Calculated properties

Crystal & Symmetry & Functional & Remark & Result \\
\hline
Mg₂Cr₃N₅ & P6₃/mmc & r2SCAN meta-GGA & - & maximum local moment m_max 2.02 μ_B; μ0M 0.00 T; magnitude of the spin polarization at the Fermi level 0.00 %; ferromagnetic stabilization energy relative to the lowest competing magnetic order -93 meV per magnetic atom \\
TiFe14Ga & Cmmm & r2SCAN meta-GGA & - & maximum local moment m_max 2.82 μ_B; μ0M 2.07 T; magnitude of the spin polarization at the Fermi level 28 % \\
MnGa₂ & P1̄ & r2SCAN meta-GGA & - & maximum local moment m_max 3.47 μ_B; μ0M 0.00 T; magnitude of the spin polarization at the Fermi level 0.00 %; ferromagnetic stabilization energy relative to the lowest competing magnetic order -178 meV per magnetic atom \\
Mg₂MnRuN₄ & P4/mmm & r2SCAN meta-GGA & - & maximum local moment m_max 3.09 μ_B; μ0M 0.00 T; magnitude of the spin polarization at the Fermi level 0.00 %; ferromagnetic stabilization energy relative to the lowest competing magnetic order -23 meV per magnetic atom \\
GeRuO₃ & Cm & r2SCAN meta-GGA & - & maximum local moment m_max 0.97 μ_B; μ0M 0.01 T; magnitude of the spin polarization at the Fermi level 3 % \\
NiAl8W7O32 & C2 & r2SCAN+U & the magnetic order is undecided & maximum local moment m_max 1.67 μ_B; μ0M 0.00 T; ferromagnetic stabilization energy relative to the lowest competing magnetic order 0.0 meV per magnetic atom \\
RbMoBr₆ & R3̄m & r2SCAN+U+rVV10 & the magnetic order is undecided & maximum local moment m_max 1.18 μ_B; μ0M 0.05 T; magnitude of the spin polarization at the Fermi level 96 %; ferromagnetic stabilization energy relative to the lowest competing magnetic order 4 meV per magnetic atom \\
KV₄S₈ & P6̄m2 & r2SCAN meta-GGA & the magnetic order is undecided & maximum local moment m_max 0.93 μ_B; μ0M 0.00 T \\